{"formula": "NbAlCaSrO₆", "sg": "F-43m, no. 216", "xc": "GGA-PBEsol", "remark": "doubtful: the cell and its end members may not have kept one structure", "formation energy referenced to the Fm-3m phases of Sr₂AlNbO₆ and Ca₂AlNbO₆ [meV/atom]": 2.619}